Calculated properties

1. ullmannite-type IrSbSe: r2SCAN E_f -0.5 eV per atom
2. KSn₄Se₈ [R3̄m, rhombohedral]: r2SCAN net magnetic moment μ 0.0 μB/atom
3. Ba₂TaMoN₅ [Cmc2₁, orthorhombic]: r2SCAN (remark: without LO-TO splitting) highest Γ-point phonon frequency 940 cm⁻¹
4. KRhSe₂ [P3̄m1, trigonal], (101̄0) slab, 9.9 Å thin film: LDA surface IP 4.1 eV
5. barium metastannate [Pnma, orthorhombic]: r2SCAN shifted to the HSE06 gap threshold energy for direct absorption of 1 per micrometer 4.17 eV, calculated absorption onset relative to the band gap 0.17 eV, threshold energy for direct absorption of 10 per micrometer 4.92 eV, direct contribution to the absorption coefficient at 589 nm 0.00 per μm, theoretical maximum power conversion efficiency of a 0.5 μm thick solar cell from direct absorption 0.0 %
6. Ag2GeSiS4 [Pmn21]: r2SCAN (remark: without LO-TO splitting) highest Γ-point phonon frequency 524 cm⁻¹
7. MoBO₃ [R3̄c, rhombohedral], (101̄4) slab, on: cation: r2SCAN+U adsorption energy E_ads of H₂O on a surface metal or metalloid cation -1.54 eV, adsorption energy E_ads of NH₃ on a surface metal or metalloid cation -1.76 eV, E_ads(H₂O) − E_ads(NH₃) on a metal or metalloid ion 0.22 eV
8. La₆CoIr₂Pt [R3, rhombohedral]: r2SCAN occupation n_5d per La atom 2.1, occupied La 5d band centre relative to E_F -2.21 eV, occupation n_4f per La atom 0.2, occupied La 4f band centre relative to E_F -2.04 eV, occupation n_3d per Co atom 8.0, occupied Co 3d band centre relative to E_F -1.43 eV
9. Sr₆YAl(BO₃)₆ [R3̄, rhombohedral], La incorporated on the Sr sublattice, in the growth limit that most favours this defect: r2SCAN with HSE06 band edges (remark: further charges may be stable) ΔH_f (E_F = E_VBM + E_g/2) -0.43 eV
10. AlGa₃Sb₃As [Pm, monoclinic]: PBEsol mean atomic volume 27 Å3/atom
11. Ba₂Mo₃As₃ [P6̄m2, hexagonal]: r2SCAN E_f -0.8 eV per atom
12. Mg₃CoPd₂In₃ [P6̄2m, hexagonal]: r2SCAN rigidity modulus 36.9 GPa, elastic modulus 96.3 GPa, transverse contraction ratio 0.30, ρ 7.02 g/cm^3, inverse volume compressibility 80.5 GPa, elastic anisotropy (universal index) 0.16